DFT results

Compound; Method; Remark; Minimum thermal conductivity κ_min at 300 K from the Cahill model [W/m-K]; Cahill-Pohl minimum thermal conductivity at high temperature [W/m-K]; Longitudinal elastic wave speed [km s⁻¹]; Transverse elastic wave velocity [km s⁻¹]
amorphous La54Y24Al22 oxynitride with 39% N; r²SCAN+rVV10; a learned potential made the glass; 0.78; 0.86; 4.94; 2.49
amorphous Si65N35 at 2.403 g/cm³; r²SCAN+rVV10; a learned potential made the glass; 1.2; 1.6; 8.23; 5.02
a-In0.53Ga0.28Sn0.12Hf0.07O1.595; r²SCAN+rVV10; a learned potential made the glass; 0.93; 1.0; 5.01; 2.59
a-Sn0.71Ge0.15Ga0.14O1.93; r²SCAN+rVV10; a learned potential made the glass; 0.95; 1.1; 5.09; 2.71
a-Hf0.65Sc0.35O1.825; r²SCAN+rVV10; a learned potential made the glass; 0.94; 1.1; 5.03; 2.55
a-Ti0.33Pb0.28Nb0.2Si0.19O1.82; r²SCAN+rVV10; "a learned potential made the glass; the cells have voids"; 0.69; 0.74; 3.88; 2.06
a-Ga0.62In0.38O1.5; r²SCAN+rVV10; a learned potential made the glass; 0.97; 1.1; 5.24; 2.67
a-Ge–Te–S (30 at.% Ge, 20 at.% Te and 50 at.% S); r²SCAN+rVV10; "a learned potential made the glass; its conductivities tend to be high"; 0.31; 0.32; 2.57; 1.47
amorphous C36Si29H26N9 at 1.934 g/cm³; r²SCAN+rVV10; a learned potential made the glass; 1.4; 1.8; 7.75; 4.74
a-Si0.26C0.53N0.14O0.07 (2.955 g/cc); r²SCAN+rVV10; a learned potential made the glass; 1.7; 2.8; 10.6; 5.99
a-Sn0.41Al0.26In0.18Zn0.15O1.63; r²SCAN+rVV10; a learned potential made the glass; 1.0; 1.2; 5.51; 2.87
a-Ge0.24Te0.4Se0.36; r²SCAN+rVV10; "a learned potential made the glass; its conductivities tend to be high"; 0.24; 0.24; 2.13; 1.17
amorphous C77Si17N6 at 2.705 g/cm³; r²SCAN+rVV10; "a learned potential made the glass; the alloy has partly unmixed"; 1.8; 3.2; 11.7; 6.86
a-Hf0.55Si0.45O2; r²SCAN+rVV10; a learned potential made the glass; 0.86; 0.94; 4.41; 2.53
a-In0.15Ge0.23Sb0.24Te0.38; r²SCAN+rVV10; "a learned potential made the glass; its conductivities tend to be high"; 0.31; 0.31; 2.70; 1.47
amorphous As11Sb10Se79; r²SCAN+rVV10; "a learned potential made the glass; its conductivities tend to be high"; 0.24; 0.24; 2.05; 1.07